Computed values

Crystal & Space group & Theory & Result \\
\hline
Cl6 Li1 Rb2 Sc1 & Fm$\bar{3}$m, cubic & r²SCAN+rVV10 & unit cell volume (40 atoms) 1002 Å³ \\
As1 Bi1 K4 Zn1 & R3m, rhombohedral & DFT (r2SCAN) & unit cell volume (hexagonal axes, Z = 3) 852.0 Å³ \\
O12 P3 Ti2 V1 & Cmcm, orthorhombic & r²SCAN+U & unit cell volume (72 atoms) 799.2 Å³ \\
Ge1 Li8 O8 Sn1 & Amm2, orthorhombic & LDA+U & unit cell volume 353.4 Å³; number of formula units Z 2 \\
Cu1 In1 Sn1 & P4$_2$/mmc, tetragonal & DFT (PBEsol) & unit cell volume (6 atoms) 125.2 Å³; volume per atom 20.87 Å³ \\
Al3 Fe1 Ir2 & P4/mmm, tetragonal & HISS & unit cell volume (Z = 1) 74.95 Å³; volume per atom 12.49 Å³ \\
Pb6SnSe7 & I4/mmm & DFT (PBE) & unit cell volume (28 atoms) 833.0 Å³; volume per atom 29.75 Å³ \\
Ga1 O3 Si1 & P$\bar{3}$1m, trigonal & DFT (r2SCAN) & unit cell volume (Z = 2) 114.8 Å³ \\
Al2 In1 N7 Sc4 & R3m, rhombohedral & PET-OMat-S (machine-learned potential) & unit cell volume (hexagonal axes, 42 atoms) 456.1 Å³ \\
SrGa2O4 & P21/c & DFT (r2SCAN) & unit cell volume (56 atoms) 803.6 Å³ \\
Au3 Cs1 Se2 & P$\bar{3}$m1, trigonal & DFT (PBEsol) & unit cell volume (6 atoms) 177.8 Å³; volume per atom 29.64 Å³ \\
C2 Hf2 N1 Ti1 & P$\bar{3}$m1, trigonal & DFT (PBE) & unit cell volume (Z = 1) 69.69 Å³ \\